Simulation summary

* monoclinic Hf2CrK2Se6 [C2/m, no. 12]: r2SCAN+rVV10 average Bader charge of K 0.81 e, average Bader charge of Cr 1.17 e, average Bader charge of Hf 2.11 e, average Bader charge of Se -1.17 e
* In4Ga5Bi [Pmmn]: r2SCAN average Bader charge of In 0.19 e, average Bader charge of Ga -0.10 e, average Bader charge of Bi -0.27 e
* C9H7CrO3 [P-1]: r2SCAN+rVV10 average Bader charge of Cr 1.21 e, average Bader charge of H 0.08 e, average Bader charge of C 0.21 e, average Bader charge of O -1.22 e
* LiRaGaF6 [P312]: r2SCAN average Bader charge of Li 0.92 e, average Bader charge of Ra 1.81 e, average Bader charge of Ga 2.19 e, average Bader charge of F -0.82 e
* C26H36CoN2O14 [P-1]: r2SCAN+rVV10 average Bader charge of N -1.33 e, average Bader charge of H 0.32 e, average Bader charge of Co 1.45 e, average Bader charge of C 0.27 e, average Bader charge of O -1.26 e
* monoclinic ZnRhNi3 [P2_1/m, no. 11]: r2SCAN average Bader charge of Ni 0.01 e, average Bader charge of Rh -0.40 e, average Bader charge of Zn 0.36 e
* SrAg4Al9 [I4/mcm]: r2SCAN average Bader charge of Sr 1.42 e, average Bader charge of Ag -1.45 e, average Bader charge of Al 0.49 e
* MnNb4C2S4 [P2/m]: r2SCAN average Bader charge of Mn 1.27 e, average Bader charge of Nb 1.71 e, average Bader charge of C -1.90 e, average Bader charge of S -1.08 e
* cubic Mg3NaRb4F12 [Im-3m, no. 229]: r2SCAN average Bader charge of Rb 0.90 e, average Bader charge of Na 0.90 e, average Bader charge of Mg 1.79 e, average Bader charge of F -0.82 e
* SrMnGe2 [P21/m]: r2SCAN average Bader charge of Sr 1.38 e, average Bader charge of Mn 0.46 e, average Bader charge of Ge -0.92 e
* orthorhombic SnPt2Y [Cmcm, no. 63]: r2SCAN average Bader charge of Y 1.82 e, average Bader charge of Pt -1.19 e, average Bader charge of Sn 0.55 e
* triclinic C20H20I2N8 [P-1, no. 2]: r2SCAN+rVV10 average Bader charge of C 0.34 e, average Bader charge of N -1.31 e, average Bader charge of I 0.41 e
* hexagonal Ga2ZnAu2 [P6_3/mmc, no. 194]: r2SCAN average Bader charge of Au -0.86 e, average Bader charge of Zn 0.57 e, average Bader charge of Ga 0.57 e
* CoFe3Cr2(PO4)6 [R3]: r2SCAN+U average Bader charge of Co 1.86 e, average Bader charge of Fe 2.04 e, average Bader charge of Cr 2.01 e, average Bader charge of P 3.90 e, average Bader charge of O -1.48 e
* C4H8ClCuOS [P21/c]: r2SCAN+rVV10 average Bader charge of Cu 0.58 e, average Bader charge of H 0.07 e, average Bader charge of C 0.19 e, average Bader charge of O -1.12 e, average Bader charge of S -0.07 e, average Bader charge of Cl -0.69 e
* rhombohedral Ni9ZrY2 [R-3m, no. 166]: r2SCAN average Bader charge of Y 1.51 e, average Bader charge of Zr 1.66 e, average Bader charge of Ni -0.52 e
* trigonal HfTlKCl6 [P-31c, no. 163]: r2SCAN+rVV10 average Bader charge of K 0.87 e, average Bader charge of Tl 0.80 e, average Bader charge of Hf 2.51 e, average Bader charge of Cl -0.70 e
* tetragonal AuPt4La2Si3 [P-4m2, no. 115]: r2SCAN average Bader charge of La 1.70 e, average Bader charge of Pt -1.31 e, average Bader charge of Au -0.45 e, average Bader charge of Si 0.76 e
* Mg3Ta2O8 [C2/c]: r2SCAN average Bader charge of Mg 1.76 e, average Bader charge of Ta 3.03 e, average Bader charge of O -1.42 e
* rhombohedral FeCrY2 [R3m, no. 160]: r2SCAN average Bader charge of Y 1.07 e, average Bader charge of Cr -0.64 e, average Bader charge of Fe -1.49 e
* tetragonal BiPt5Mg [P4/mmm, no. 123]: r2SCAN average Bader charge of Mg 1.67 e, average Bader charge of Pt -0.49 e, average Bader charge of Bi 0.79 e
* tetragonal FeTa4As [P4/mcc, no. 124]: r2SCAN average Bader charge of Ta 0.67 e, average Bader charge of Fe -1.38 e, average Bader charge of As -1.29 e
* orthorhombic ZnAuCuNi [Pmmm, no. 47]: r2SCAN average Bader charge of Ni 0.04 e, average Bader charge of Cu 0.16 e, average Bader charge of Au -0.67 e, average Bader charge of Zn 0.47 e
* monoclinic Li2CuCoP2O8 [P2_1/m, no. 11]: r2SCAN+U average Bader charge of Li 0.91 e, average Bader charge of Cu 1.31 e, average Bader charge of Co 1.48 e, average Bader charge of P 3.86 e, average Bader charge of O -1.54 e